Calculated properties

formula & symmetry & system & theory & remark & result & measured \\
\hline
orthorhombic IrFeY & Imma, #74 & - & r²SCAN with spin-orbit coupling, self-consistent & - & MAE per unit volume K in r2SCAN with self-consistent spin-orbit coupling 2.59 MJ/m³; E_MCA per magnetic atom (self-consistent r2SCAN+SOC) 0.839 meV & - \\
tetragonal BiOF(001) with a cubic ZnTe(100) overlayer & - & - & r²SCAN+rVV10 & - & work of separation (WoS) 0.449 J/m2; shortest interatomic distance across the interface 2.06 Å; interface dipole 1.04 eV & - \\
tetragonal AgYSb2 & P4/nmm, #129 & - & r2SCAN & - & V/N 25 Å3/atom & - \\
monoclinic Ga3InSe4Te2 & Cm, #8 & - & r2SCAN & - & softest optical mode frequency at q = 0 (negative if unstable) 40.04 cm⁻¹ & - \\
Ga(010)–YVO4(110) (zircon structure) interface & - & - & r²SCAN+rVV10 with HSE06 band edges & - & n-SBH 0.35 eV & - \\
high-temperature hexagonal BaAl2O4(0001) with a CdI2-type PdTe2(0001) overlayer & - & - & r²SCAN+rVV10 & this method failed a lab check: work of separation & work of separation (WoS) 0.432 J/m2 & - \\
wurtz-kesterite ZnCu2GeS4 (230) & - & - & r2SCAN & - & surface energy per unit area 0.5 J/m2 & - \\
triclinic TiNa3CsO4 & P-1, #2 & - & r2SCAN & - & K0 48 GPa & - \\
cubic Zn2Ge & Fm-3m, #225 & - & r2SCAN & metallic, and in good metals electrons carry most of the heat & B/G ratio 3.16; vl 4.07 km/s; shear wave velocity 1.92 km/s; mean sound velocity vm 2.16 km/s; Debye temp. 247 K; minimum lattice thermal conductivity 0.65 W/(m K) & - \\
PtAgF6 & P-31c & neutral Ag vacancy, 48-atom cell & r²SCAN+SOC & - & density of states within about 0.4 eV of the Fermi energy 0.652 states/eV per atom & - \\
Cs2TlI5 & I4mm & - & HSE06 & - & theoretical band gap 1.1 eV & - \\
cubic Ni4Cu3YO12 & Im-3, #204 & - & HSE06 & - & theoretical band gap 0.0 eV & - \\
CoRhF6 & R-3 & - & r2SCAN & - & total magnetic moment per atom 0.5 μB/atom & - \\
Pr3MoO7 & P212121 & - & HSE06 & 4f levels left out & theoretical band gap 2.0 eV & - \\
hexagonal CsBr & P6_3/mmc, #194 & - & r2SCAN & - & a 5.039 Å; unit-cell edge length c 8.880 Å; crystallographic density Dx 3.620 g/cm³; average nearest-neighbor distance 3.659 Å; avg. distance from Br to its 6 NNs 3.659 Å & CsBr (Pm-3m): density 4.46 g/cm³ (single crystal, 298 K) \\
cubic PtNpSb & F-43m, #216 & - & r2SCAN & - & maximum spin moment within an atomic sphere 3.60 μ_B & - \\
orthorhombic Pd5LaGe2 & Immm, #71 & - & r2SCAN & - & PDOS(EF) of lanthanum 5d orbitals per eV per atom of La 0.44; PDOS(EF) of lanthanum 4f orbitals per eV per atom of La 0.058; PDOS(EF) of palladium 4d orbitals per eV per atom of Pd 0.26; PDOS(EF) of germanium 4s orbitals per eV per atom of Ge 0.019; PDOS(EF) of germanium 4p orbitals per eV per atom of Ge 0.40 & - \\
rock-salt YP & Fm-3m & - & r²SCAN with spin–orbit coupling & The undoped crystal's own electrons and holes change the coefficient by 10 μV/K or more up to 10²⁰ per cm³ at 300 K, up to 10²⁰ at 600 K and up to 10²¹ at 900 K, and the second set's often at heavier doping and lower temperature too. Those values, of which some even have their sign reversed, hang on the overlap, and on giving electrons and holes the same relaxation time. r2SCAN can close a real gap. HSE06 gives these bands no gap & undoped electrical conductivity over relaxation time at 300 K 58 ×10¹⁸ per Ω m s; undoped electrical conductivity over relaxation time at 600 K 60 ×10¹⁸ per Ω m s; undoped electrical conductivity over relaxation time at 900 K 63 ×10¹⁸ per Ω m s & - \\
tetragonal SnCrAlO6 & P4_2nm, #102 & calculated at 600 K & r²SCAN+U & - & lattice thermal conductivity 4.9 W/(m K); isotope-pure lattice thermal conductivity (LTC) 4.9 W/(m K); lattice thermal conductivity at a grain size of 100 nm 3.9 W/(m K); phonon thermal diffusivity Dph 1.3 mm²/s; constant-volume heat capacity 3.76 MJ/(m³ K); anharmonic linewidth/frequency (heat-capacity-weighted, %) 3.9 & - \\
orthorhombic Co6VTi5 & Immm, #71 & - & r2SCAN & - & worst-axis ρ0λ 16.5 ×10⁻¹⁶ Ω m²; degree of transport spin polarisation 43 % & - \\
tetragonal HfMgN2 & I4_1/amd, #141 & - & HSE06 & - & theoretical direct band gap 1.79 eV; crystallographic density Dx 8.59 g/cm³; formation energy with respect to competing phases -148 meV per atom & - \\
tetragonal Ir3RuLa2P4 (100) & P-4m2, #115 & outermost layer LaRuIrP2, subsurface LaIr2P2 & r2SCAN & - & WF 3.9 eV & - \\
monoclinic PbSrRb2Cl6 & P2_1/c, #14 & - & HSE06 & - & theoretical band gap 5.4 eV & - \\
ErCoGe2 & Cmcm & - & r2SCAN & - & PDOS(EF) of erbium 5d orbitals per eV per atom of Er 0.42; PDOS(EF) of cobalt 3d orbitals per eV per atom of Co 0.68; PDOS(EF) of germanium 4s orbitals per eV per atom of Ge 0.030; PDOS(EF) of germanium 4p orbitals per eV per atom of Ge 0.19 & - \\